First-principles data

| Compound | Space group | Functional | Result |
|---|---|---|---|
| LaScIr$_{2}$Al | I$\bar{4}$m2 | DFT-r2SCAN | energy above hull 44 meV/atom; cohesive energy 6.10 eV/atom; states at Fermi level 0.61 per eV per atom; unenhanced Sommerfeld coefficient 7.20 mJ/(mol K²); density 9.73 g/cm³; formation energy with spin-orbit coupling -0.921 eV/atom |
| Rh$_{4}$Si$_{3}$P | Pm | DFT-r2SCAN | energy above hull 0.0 meV/atom; cohesive energy 5.74 eV/atom; states at Fermi level 0.17 per eV per atom; unenhanced Sommerfeld coefficient 3.12 mJ/(mol K²); density 7.91 g/cm³ |